{"formula": "Sr₂ScAlS₅", "sg": "Cmc2₁, No. 36", "xc": "r2SCAN meta-GGA", "remark": "signs depend on the cell's orientation", "piezoelectric strain constant d15 [pC/N]": 4.0, "piezoelectric strain constant d24 [pC/N]": -0.3, "piezoelectric strain constant d31 [pC/N]": -0.6, "piezoelectric strain constant d32 [pC/N]": 3.8, "piezoelectric strain constant d33 [pC/N]": -0.4}
{"formula": "YTiO₃", "sg": "Cc, No. 9", "xc": "r²SCAN+U and HSE06", "remark": "signs depend on the cell's orientation", "piezoelectric strain constant d11 [pC/N]": -6.8, "piezoelectric strain constant d12 [pC/N]": 1.4, "piezoelectric strain constant d13 [pC/N]": 2.6, "piezoelectric strain constant d15 [pC/N]": -4.0, "piezoelectric strain constant d24 [pC/N]": 6.7, "piezoelectric strain constant d26 [pC/N]": -7.2}
{"formula": "Ru₂AsP₃", "sg": "Pm, No. 6", "xc": "r2SCAN meta-GGA", "remark": "signs depend on the cell's orientation", "piezoelectric strain constant d11 [pC/N]": -0.3, "piezoelectric strain constant d12 [pC/N]": 0.3, "piezoelectric strain constant d13 [pC/N]": 0.1, "piezoelectric strain constant d15 [pC/N]": 0.1, "piezoelectric strain constant d24 [pC/N]": -0.5, "piezoelectric strain constant d26 [pC/N]": -0.6}
{"formula": "PdCrGeO₆", "sg": "P4₂nm, No. 102", "xc": "r²SCAN and PBEsol+U", "remark": "signs depend on the cell's orientation", "piezoelectric strain constant d15 [pC/N]": -0.6, "piezoelectric strain constant d31 [pC/N]": -0.4, "piezoelectric strain constant d33 [pC/N]": 0.6}
{"formula": "CaSnTeO₆", "sg": "P312, No. 149", "xc": "r2SCAN meta-GGA", "remark": "signs depend on the cell's orientation", "piezoelectric strain constant d14 [pC/N]": -1.1, "piezoelectric strain constant d22 [pC/N]": 1.2}
{"formula": "Ba3Fe2TiO9", "sg": "P63mc", "xc": "r²SCAN+U and HSE06", "remark": "signs depend on the cell's orientation", "piezoelectric strain constant d15 [pC/N]": -0.8, "piezoelectric strain constant d31 [pC/N]": -0.1, "piezoelectric strain constant d33 [pC/N]": -6.8}
{"formula": "CdBr2", "sg": "P63mc", "xc": "r²SCAN+rVV10 and r²SCAN", "remark": "signs depend on the cell's orientation", "piezoelectric strain constant d15 [pC/N]": 3.4, "piezoelectric strain constant d31 [pC/N]": 0.0, "piezoelectric strain constant d33 [pC/N]": 0.0}
{"formula": "BaSrZnN₂", "sg": "I4mm, No. 107", "xc": "r2SCAN meta-GGA", "remark": "signs depend on the cell's orientation", "piezoelectric strain constant d15 [pC/N]": 12.0, "piezoelectric strain constant d31 [pC/N]": 4.8, "piezoelectric strain constant d33 [pC/N]": -5.6}